Calculated properties

When La6As3TeSe2 [C2/m] is calculated with r2SCAN+rVV10, the average atomic basin volume of lanthanum from Bader analysis is 23.5 Å3, the average atomic basin volume of arsenic from Bader analysis is 35.1 Å3, the average atomic basin volume of tellurium from Bader analysis is 40.6 Å3 and the average atomic basin volume of selenium from Bader analysis is 34.9 Å3.